Formula, Space group, Functional, Result
As1 Au1 Hg1 Pd4, P4/mmm, r2SCAN meta-GGA, As-site V_zz 0.73 ×10²¹ V/m²; η of the EFG at As 0.00; absolute value of eQV_zz/h at the arsenic nucleus 5.49 MHz; max. NQR freq. (As) 2.75 MHz
Cl2 Pb2 S1, P-3m1, r²SCAN+rVV10, Cl-site V_zz -1.43 ×10²¹ V/m²; η of the EFG at Cl 0.00; absolute value of eQV_zz/h at the chlorine nucleus 2.82 MHz; max. NQR freq. (Cl) 1.41 MHz
Pd3 Sr4 Zn1, Pmm2, r2SCAN meta-GGA, Zn-site V_zz 5.22 ×10²¹ V/m²; η of the EFG at Zn 0.75; absolute value of eQV_zz/h at the zinc nucleus 15.4 MHz; max. NQR freq. (Zn) 4.25 MHz
potassium trifluoromethoxide, P2_1/c, r2SCAN meta-GGA, K-site V_zz -1.32 ×10²¹ V/m²; η of the EFG at K 0.20; absolute value of eQV_zz/h at the potassium nucleus 1.93 MHz; max. NQR freq. (K) 0.970 MHz; C-site V_zz -2.94 ×10²¹ V/m²; η of the EFG at C 0.06
O7 Pb2 Rb2 Ti2, P-3m1, r2SCAN meta-GGA, Ti-site V_zz 3.39 ×10²¹ V/m²; η of the EFG at Ti 0.00; absolute value of eQV_zz/h at the titanium nucleus 20.3 MHz; max. NQR freq. (Ti) 4.34 MHz
Hf2 Rh3 Zr1, P-3m1, r2SCAN meta-GGA, Hf-site V_zz 4.78 ×10²¹ V/m²; η of the EFG at Hf 0.00; absolute value of eQV_zz/h at the hafnium nucleus 389 MHz; max. NQR freq. (Hf) 83.4 MHz; Zr-site V_zz -3.07 ×10²¹ V/m²; η of the EFG at Zr 0.00
TlCuAlF6, C2, r²SCAN+U, Al-site V_zz -0.43 ×10²¹ V/m²; η of the EFG at Al 0.56; absolute value of eQV_zz/h at the aluminum nucleus 1.54 MHz; max. NQR freq. (Al) 0.437 MHz
ScPd6Au, P4/mmm, r2SCAN meta-GGA, Sc-site V_zz -1.31 ×10²¹ V/m²; η of the EFG at Sc 0.00; absolute value of eQV_zz/h at the scandium nucleus 6.99 MHz; max. NQR freq. (Sc) 1.50 MHz
Ag1 Au4 La1, F-43m, r2SCAN meta-GGA, La-site V_zz 0.00 ×10²¹ V/m²; Ag-site V_zz 0.00 ×10²¹ V/m²
B2 Co1 Fe4 P1, I4/mcm, r2SCAN meta-GGA, B-site V_zz 0.20 ×10²¹ V/m²; η of the EFG at B 0.41; absolute value of eQV_zz/h at the boron nucleus 0.193 MHz; max. NQR freq. (B) 0.099 MHz; P-site V_zz 2.91 ×10²¹ V/m²; η of the EFG at P 0.00
Al1 Ca11 Sb9, Iba2, r²SCAN+rVV10, Al-site V_zz -1.08 ×10²¹ V/m²; η of the EFG at Al 0.97; absolute value of eQV_zz/h at the aluminum nucleus 3.84 MHz; max. NQR freq. (Al) 1.02 MHz
Cu1 Mn1 Te4, P2/m, r²SCAN+rVV10, Cu-site V_zz 1.17 ×10²¹ V/m²; η of the EFG at Cu 0.55; absolute value of eQV_zz/h at the copper nucleus 6.24 MHz; max. NQR freq. (Cu) 3.27 MHz; Mn-site V_zz 0.77 ×10²¹ V/m²; η of the EFG at Mn 0.99
Ag1 La1 Zn1, C2/m, r2SCAN meta-GGA, Zn-site V_zz 5.54 ×10²¹ V/m²; η of the EFG at Zn 0.03; absolute value of eQV_zz/h at the zinc nucleus 16.3 MHz; max. NQR freq. (Zn) 4.90 MHz
dinickel boride, C2/m, r2SCAN meta-GGA, B-site V_zz 0.37 ×10²¹ V/m²; η of the EFG at B 0.43; absolute value of eQV_zz/h at the boron nucleus 0.358 MHz; max. NQR freq. (B) 0.185 MHz
Ag1 Bi1 Cs2, Cmcm, r²SCAN+rVV10, Bi-site V_zz -26.0 ×10²¹ V/m²; η of the EFG at Bi 0.79; absolute value of eQV_zz/h at the bismuth nucleus 266 MHz; max. NQR freq. (Bi) 41.9 MHz
I3 Tl1 Yb1, Cmcm, r²SCAN+rVV10, Tl-site V_zz 5.32 ×10²¹ V/m²; η of the EFG at Tl 0.05